Calculated properties

Formula, Space group, Method, Remark, Result
tetragonal Ba1 Mo2 O8 Sr1, I-4m2, DFT (r2SCAN), -, unit-cell volume (24 atoms) 431.5 Å³
Ti3MoN2, Imm2, DFT (r2SCAN), -, unit-cell volume (Z = 2) 149.6 Å³
cubic Mn1 Nb1 Ru1 Ti1, F-43m, DFT (r2SCAN), -, unit-cell volume 230.6 Å³; number of atoms in the cell 16
trigonal Na2 Ni1 Pt2 Si3, P3m1, r²SCAN+rVV10, -, unit-cell volume 157.3 Å³; number of formula units Z 1
tetragonal Ba1 Hf2 O6 Sr1, P4/mmm, DFT (PBE), -, unit-cell volume 145.0 Å³; number of formula units Z 1; volume per atom 14.50 Å³
orthorhombic O1 Zr2, Pnnm, hybrid DFT (HSE06), -, unit-cell volume (6 atoms) 94.32 Å³
tetragonal Al2 O3, P-4m2, DFT (PBEsol), -, unit-cell volume (5 atoms) 51.09 Å³
hexagonal C2 N3 Nb4 Zr1, P-6m2, PET-OMat-S (machine-learned potential), -, unit-cell volume 116.9 Å³; number of formula units Z 1
B1 CsI, -, DFT (r2SCAN), -, unit-cell volume 473.4 Å³; number of formula units Z 4; volume per atom 59.17 Å³
orthorhombic As1 Cu1 Te1, Pnma, r²SCAN+rVV10, -, unit-cell volume (Z = 4) 291.8 Å³
Ta2NbC2Si, I4mm, r²SCAN+SOC, -, unit-cell volume (12 atoms) 168.4 Å³
HfZr2TiS8, P3m1, rev-vdW-DF2, -, unit-cell volume 257.1 Å³; number of formula units Z 1
rhombohedral As1 Cl1 Hg2, R3m, MACE-MPA-0 (machine-learned potential), -, "unit-cell volume (hexagonal axes, Z = 3) 379.5 Å³; volume per atom 31.63 Å³"
orthorhombic Co1 Si1 Ti1, Pnma, MACE-MPA-0 (machine-learned potential), -, unit-cell volume (Z = 4) 157.4 Å³
hexagonal Al2 Co3 Sr1, P6/mmm, hybrid DFT (HSE06), doubtful, unit-cell volume 106.9 Å³; number of formula units Z 1
orthorhombic La3 Mg1 S1, Pmmm, DFT (r2SCAN), -, unit-cell volume 166.2 Å³; number of formula units Z 1